Simulation summary

| compound | symmetry | method | electron mass (along a) [m_e] | electron mass (along c) [m_e] | electron mass (along b) [m_e] |
|---|---|---|---|---|---|
| RbNaSe3 | Cmc21 | r2SCAN+rVV10 | 0.30 | 0.53 | 10 |